First-principles data

DFT-r2SCAN predicts that the Naᵢ–B_Si complex in alpha-quartz SiO₂ (remark: the host may rearrange around B_Si–Na_i(-2); some electrons of B_Si–Na_i(-2) may be the host's own; the host may rearrange around Na_i(-1)) has a binding energy E_b for B_Si⁻ + Naᵢ⁻ ⇌ (B_Si-Naᵢ)²⁻ (isolated defects minus complex) of 0.01 eV.
DFT-r2SCAN predicts that Ga1 O9 P3 (P2₁/c) has an average Bader volume of Ga of 6.6 Å^3, an average Bader volume of P of 2.8 Å^3 and an average Bader volume of O of 16.3 Å^3.
DFT-HSE06 predicts that Mo_Si in a-HfSiO₄ (averaged over sites) (remark: this method failed its lab check; a learned potential made the glass) has a (2+/+) CTL above the VBM of 2.08 eV, a (2+/+) CTL below the CBM of 3.86 eV, a (+/0) CTL above the VBM of 3.09 eV, a (+/0) CTL below the CBM of 2.85 eV, a (0/-) CTL above the VBM of 4.16 eV and a (0/-) CTL below the CBM of 1.78 eV.
DFT (LDA) predicts that Mg24 Si18 Sr5 (Cmmm) has an enthalpy of formation of -0.3 eV/atom.
DFT-r2SCAN predicts that In1 Sc3 Zr1 (C2/m) has an electron population outside the atomic regions per formula unit of 0.07.
DFT-r2SCAN predicts that O6 Rb1 Ta1 Te1 (Imma) has an average Rb Bader charge of 0.92 e, an average Ta Bader charge of 3.08 e, an average Te Bader charge of 3.54 e and an average O Bader charge of -1.26 e.
DFT-r2SCAN predicts that Ir2TiAl (I4/mmm) has an average Ir Bader charge of -1.86 e, an average Ti Bader charge of 1.60 e and an average Al Bader charge of 2.11 e.
r2SCAN+rVV10 gives O5 Si1 Sn1 Zn1 (Cmme) an enthalpy of formation of -2.1 eV/atom.
r2SCAN+SOC gives AgInTeS (Cc) (remark: The undoped crystal's own electrons and holes change the coefficient by 10 μV/K or more up to 10¹⁹ per cm³ at 900 K, and the second set's often at heavier doping and lower temperature too. Those values, of which some even have their sign reversed, hang on the gap, and on giving electrons and holes the same relaxation time. r2SCAN usually makes a gap too narrow. HSE06 gives these bands a gap of 1.09 eV) an intrinsic thermopower along the most conductive direction at 600 K of -350 uV/K, an intrinsic thermopower along the most conductive direction at 900 K of -251 uV/K, an intrinsic thermopower along the second most conductive direction at 600 K of -455 uV/K, an intrinsic thermopower along the second most conductive direction at 900 K of -318 uV/K, a zero-doping Seebeck coefficient at 600 K in the third most conductive principal direction of -436 uV/K and a zero-doping Seebeck coefficient at 900 K in the third most conductive principal direction of -308 uV/K.
r2SCAN+rVV10 gives LiPrIn2 (Fm-3m) (remark: 4f moments left out) a net spin moment of 0.0 μB/atom.
r2SCAN with HSE06 band edges predicts that Cl_O in Lu2 O4 (C2/m) (4i site, fractional coordinates 0.4, 0, 0.55, in equilibrium with the competing phases the host would decompose into) has a defect formation enthalpy with the Fermi energy at midgap of 4.23 eV.
r2SCAN+rVV10 with HSE06 band edges predicts that a Zn(101̄0) contact to monolayer PtSe₂ (remark: this method failed a lab check: a barrier's change between two contacts, against spectra) has an E_c − E_F at the interface of 0.755 eV and an E_F − E_v at the interface of 0.986 eV.
r2SCAN+rVV10 predicts that F-43m BeTe(110) on Pm-3m SrTiO3(110) has a separation work of 1.50 J/m2, a shortest nearest-neighbour distance across the interface of 1.56 angstrom and a dipole-induced potential shift at the interface of 1.44 eV.
DFT-r2SCAN predicts that As3 S2 Sb1 Sc6 (C2/m) has a ρλ figure of merit along the worst transport axis of 22.2 ×10⁻¹⁶ Ω m².
DFT-r2SCAN predicts that Ag1 Bi1 Ga1 In1 (F4̄3m) has an imaginary part of the interband dielectric function at 3 eV of 10 and an imaginary part of the interband dielectric function at 5 eV of 2.4.
DFT-r2SCAN gives Ca1 Cu2 O3 (Pmmn) (T/K = 300) a cubic anharmonic force as a percentage of the harmonic force at classical thermal displacements of 20, a percentage share of four-phonon interactions in the scattering of heat-conducting phonons of 7 and a coherences' conductivity κ_C as a percentage of total lattice thermal conductivity of 4.
r2SCAN+rVV10 gives Fm-3m NbN(100) on Fm-3m Rb2O(100) (remark: this method failed a lab check: work of separation) a separation work of 0.366 J/m2.
DFT-r2SCAN gives Ca4 O9 Ta2 (P3̄c1) a square root of the c-axis mean-square displacement (MSD) of Ca at 298 K of 0.083 angstrom, a 298 K rms displacement ⟨u_⊥c²⟩^(1/2) of calcium atoms of 0.077 angstrom, a square root of the c-axis mean-square displacement (MSD) of Ta at 298 K of 0.064 angstrom, a 298 K rms displacement ⟨u_⊥c²⟩^(1/2) of tantalum atoms of 0.063 angstrom, a square root of the c-axis mean-square displacement (MSD) of O at 298 K of 0.086 angstrom and a 298 K rms displacement ⟨u_⊥c²⟩^(1/2) of oxygen atoms of 0.082 angstrom.
DFT-r2SCAN predicts that Sn_In in Au2 In1 Mg3 (Pmc2₁) (substitution level 1/4) has a substitutional energy of 0.3 eV.
DFT-r2SCAN gives Ba2 Hf1 O6 Sn1 (Fm3̄m) a volume per atom of 14 Å³ per atom.
DFT-r2SCAN predicts that the (130) surface of 6H-perovskite Ba₃BiRu₂O₉ (terminated by a half layer of O, with Ba₃BiRu₂O₃ beneath) has a sphere-integrated magnetic moment of the topmost ruthenium atoms of 1.27 μB.
SevenNet-0 (machine-learned potential) gives N_O (site 1 of 3) in Ca1 O4 Se1 (Cmce) (substitution level 1/16) a substitutional energy of 4.4 eV.
PET-MAD-S 1.6 (machine-learned potential) gives Bi2 Sr3 (R3̄) an enthalpy of formation of -1.1 eV/atom.
LAK predicts that parascandolaite (KMgF₃) has a lattice parameter a of 3.964 angstrom. Measurements on it find a = 3.989 Å (cubic perovskite).
DFT-r2SCAN predicts that Mg1 O3 Sn1 (R3c) has a computed VBM–CBM gap of 3.2 eV. When Mg1 O3 Sn1 (phase not stated) is measured, the optical gap is 3.38 eV (film, direct allowed, spray-deposited from 1:1 Mg:Sn solution, annealed at 500 C, Tauc plot).
DFT-r2SCAN gives Ta3WRu (Cmcm) a nearest-neighbour bond length d(Ta–Ru) of 2.74 angstrom and a nearest-neighbour bond length d(Ta–W) of 2.75 angstrom.
r2SCAN+U gives MgMnO2 (Fd-3m) a maximum sphere-projected spin moment of 4.24 μB and a total energy of the lowest non-AM ordering minus that of the lowest AM ordering of -2.5 meV per magnetic atom.
DFT-PBEsol predicts that KNiCoSe2 (I-4m2) has a K_0 of 45 GPa.
r2SCAN+U predicts that Ca1 Cu1 F6 Pd1 (P4₂nm) has a computed VBM–CBM gap of 1.8 eV.
DFT-r2SCAN predicts that MgSbO2Cl (P21/m) has a net spin moment of 0.0 μB/atom.
DFT-r2SCAN predicts that As2 Cs1 Os12 Si10 (P4/mmm) has a volume per atom of 15 Å³ per atom.
DFT-r2SCAN predicts that MgCuZn (Imma) has an average Bader volume of Mg of 6.3 Å^3, an average Bader volume of Cu of 19.2 Å^3 and an average Bader volume of Zn of 19.0 Å^3.